Simulation summary

BaSrGa2 (P4/mmm); DFT (PBEsol); cell volume V: 120.1 Å³; number of formula units Z: 1; volume per atom: 30.03 Å³
InGa$_{2}$Al$_{2}$As$_{5}$ (R3m, No. 160); PET-MAD-S 1.6+D3(BJ) (machine-learned potential); cell volume (hexagonal axes): 707.4 Å³; number of formula units Z: 3
Cs$_{2}$Bi$_{2}$V$_{2}$MoO$_{12}$ (Cc, No. 9); r2SCAN meta-GGA; unit-cell volume: 1384 Å³; number of atoms in the cell: 76
K2Na2PdPtAs4 (C2/m); MACE-MPA-0 (machine-learned potential); unit cell volume: 502.8 Å³; number of formula units Z: 2
Pb4GeS4Se (R3m); N12; unit cell volume (hexagonal axes): 763.5 Å³; number of atoms in the cell: 30; volume per atom: 25.45 Å³
mercury sulfide (HgS) (P6$_{3}$/mmc, No. 194); vdW-DF3-opt1; conventional cell volume (4 atoms): 85.19 Å³
CuSnO$_{2}$ (P4/nmm, No. 129); SevenNet-l3i5 (machine-learned potential); unit-cell volume (Z = 2): 132.2 Å³; volume per atom: 16.53 Å³
akimotoite (magnesium metasilicate); PET-OMAD-S (machine-learned potential); unit-cell volume (hexagonal axes): 265.5 Å³; number of atoms in the cell: 30
Ba$_{2}$SrFeN$_{3}$ (P2$_{1}$/m, No. 11); r2SCAN meta-GGA; cell volume: 282.4 Å³; number of atoms in the cell: 14
La$_{2}$CI$_{2}$ (P-3m1, No. 164); BEEF-vdW; cell volume V: 167.6 Å³; number of formula units Z: 1
γ-lithium metaborate; r2SCAN meta-GGA; conventional cell volume (16 atoms): 114.2 Å³; volume per atom: 7.140 Å³
Bi$_{2}$Al$_{4}$O$_{9}$ (Pbam, No. 55); r2SCAN meta-GGA; unit cell volume: 358.2 Å³; number of atoms in the cell: 30; volume per atom: 11.94 Å³
YScAl2N4 (Pmmm); PET-OMAD-S (machine-learned potential); cell volume (Z = 1): 87.07 Å³; volume per atom: 10.88 Å³
MgInAlSe$_{4}$ (I-4, No. 82); DFT (PBEsol); cell volume (14 atoms): 373.9 Å³
lead zirconate (PbZrO$_{3}$) (P4mm, No. 99); LAK; cell volume (5 atoms): 75.38 Å³
2H-gallium arsenide; GFN1-xTB (tight binding); unit-cell volume: 96.28 Å³; number of formula units Z: 2